Simulation summary

Calculations on a C dopant on a Si site next to an interstitial F atom in zinc-blende Si0.5Ge0.5 (an ordered alloy) with r²SCAN (remark: C_Si–F_i(-1) can rearrange into a lower defect; C_Si(0) can rearrange into a lower defect; F_i can rearrange into a lower defect) yield an association energy for C_{Si}^{0} + F_{i}^{1-} ⇌ (C_{Si}-F_{i})^{1-} (energy cost of separating the pair) of -0.16 eV.

Calculations on orthorhombic TiNb6V (space group Cmmm) with r²SCAN yield a mean net atomic charge of Ti from Bader analysis of 0.88 e, a mean net atomic charge of Nb from Bader analysis of -0.17 e and a mean net atomic charge of V from Bader analysis of 0.13 e.